First-principles data

## MgCu2-type YFe2
LAK results
lattice constant a: 7.607 Å
experimental value: a = 7.357 Å (Laves phase, X-ray powder diffraction)

## monoclinic Au2 In1 Sb1 in P2_1/m, no. 11
r²SCAN results
lattice constant a: 6.151 Å
lattice constant b: 3.833 Å
lattice constant c: 7.779 Å
density: 11.90 g/cm³
mean distance to the nearest neighbour: 2.808 Å
β of the conventional cell: 106.3 °